NaReCl6 (R-3) by PBEsol (remark: doubtful: two programs disagree under PBEsol) -> unit cell volume (hexagonal axes, Z = 3) 645.2 Å³
orthorhombic TiWAl₄ (Amm2) by PBEsol -> conventional cell volume 183.0 Å³, number of atoms in the cell 12
PbSnO2Se (I4mm) by SevenNet-l3i5 (machine-learned potential) (remark: doubtful: it relaxed to a cell whose proportions differ from the given one's by over 8%) -> cell volume (Z = 2) 186.2 Å³
orthorhombic InNbS₄ (Cmmm) by PBE -> unit cell volume 276.7 Å³, number of formula units Z 2